DFT results

* CrTe (space group I-4m2, no. 119): PBEsol+DMFT (remark: not the ground state) largest lasting moment of a d shell in the paramagnet 4.094 μB, largest instantaneous moment of a d shell 4.206 μB
* Fe2Rh8Zn2SnPb3 (space group I4/mmm), -0.8% uniaxial strain along [001]: PBEsol+DMFT largest lasting moment of a d shell in the paramagnet 2.889 μB, largest instantaneous moment of a d shell 3.005 μB
* Ti4O5 (space group I4/m, no. 87), uniaxial ε_[001] = +3%, ε_⊥ = 0: PBEsol+DMFT largest lasting moment of a d shell in the paramagnet 0.177 μB, largest instantaneous moment of a d shell 1.438 μB, mass enhancement of the quasiparticles 1.396
* CrCo4 (space group I4/m), (001) surface, 3.4 Å film: PBEsol+DMFT (remark: doubtful: the cells may differ in a second way, such as a distortion that only some of them made, so their differences needn't come from the stated change) largest lasting moment of a d shell in the paramagnet 4.524 μB, largest instantaneous moment of a d shell 4.584 μB
* MgFeO2 (space group P4/mmm, no. 123): PBEsol+DMFT largest lasting moment of a d shell in the paramagnet 3.839 μB, largest instantaneous moment of a d shell 3.859 μB
* Ti2Rh (space group I4/mmm, no. 139): PBEsol+DMFT largest lasting moment of a d shell in the paramagnet 0.000 μB, largest instantaneous moment of a d shell 1.624 μB, mass enhancement of the quasiparticles 1.148
* FePtNi2 (space group I-4m2), (100) surface, 5.4 Å film: PBEsol+DMFT largest lasting moment of a d shell in the paramagnet 2.899 μB, largest instantaneous moment of a d shell 3.013 μB
* GdPd2In (space group Immm): PBEsol+DMFT largest lasting moment of a d shell in the paramagnet 0.000 μB, largest instantaneous moment of a d shell 0.730 μB, mass enhancement of the quasiparticles 1.010
* Ru3Ir (space group P63/mmc, no. 194): PBEsol+DMFT largest lasting moment of a d shell in the paramagnet 0.083 μB, largest instantaneous moment of a d shell 1.580 μB, mass enhancement of the quasiparticles 1.147
* VMnCoPt (space group Pmmm, no. 47): PBEsol+DMFT largest lasting moment of a d shell in the paramagnet 1.537 μB, largest instantaneous moment of a d shell 2.489 μB, mass enhancement of the quasiparticles 2.712
* FeIr6Cu (space group P4/mmm, no. 123), -1.2% strain applied along the [110] axis: PBEsol+DMFT largest lasting moment of a d shell in the paramagnet 1.065 μB, largest instantaneous moment of a d shell 2.106 μB, mass enhancement of the quasiparticles 1.262
* TiMoS2Se2 (space group P-6m2, no. 187): PBEsol+DMFT largest lasting moment of a d shell in the paramagnet 0.082 μB, largest instantaneous moment of a d shell 1.460 μB, mass enhancement of the quasiparticles 1.089
* Ni2In-type MnFeGe (space group P63/mmc), +2% uniaxial strain along [1-100]: PBEsol+DMFT largest lasting moment of a d shell in the paramagnet 3.095 μB, largest instantaneous moment of a d shell 3.349 μB
* TiMo4In (space group F-43m, no. 216): PBEsol+DMFT largest lasting moment of a d shell in the paramagnet 0.170 μB, largest instantaneous moment of a d shell 1.759 μB, mass enhancement of the quasiparticles 1.138
* TaMoO4 (space group Cmmm, no. 65): PBEsol+DMFT largest lasting moment of a d shell in the paramagnet 1.121 μB, largest instantaneous moment of a d shell 1.946 μB, mass enhancement of the quasiparticles 2.198
* KNi2Se2 (space group I4/mmm, no. 139), 8 GPa: PBEsol+DMFT largest lasting moment of a d shell in the paramagnet 0.185 μB, largest instantaneous moment of a d shell 1.034 μB, mass enhancement of the quasiparticles 1.582